Computed values

According to mBEEF, Ag3BiSe4 (silver bismuth selenide) (space group C2/m) has a DOS near E_F (about ±0.4 eV) of 0.379 states/eV per atom.
According to r²SCAN, the (001) surface of HfNb4C5 (hafnium niobium carbide) (space group I4/mmm) has a r2SCAN energy change on adsorption of H2O without dissociation of -0.64 eV.